GGA-PBEsol run on HfZr3S8 [I-42m] finished: volume of the unit cell = 481.2 Å³, number of formula units Z = 2
PET-OMat-S+D3(BJ) (machine-learned potential) run on trigonal SnPtS4 [P-3m1] finished: volume of the unit cell (6 atoms) = 118.9 Å³